crystal  space group  system  method  remark  surface energy [J/m²]
(112̄0)-oriented CdZn₄S₂Te₃ surface  R3m  4.2 Å film  HISS+SOC  doubtful: it includes the strain energy of another functional's geometry  0.2
(010)-oriented In₃NP₂ surface  Imm2  11.9 Å film  HSE06  doubtful: it includes the strain energy of another functional's geometry  0.7
(210)-oriented Si(SeO₃)₂ surface  P4₂/m  -  r2SCAN+rVV10  perhaps lowered by a distortion  0.1
(131)-oriented Hf₆C₅N surface  C2/m  -  PBEsol  -  1.9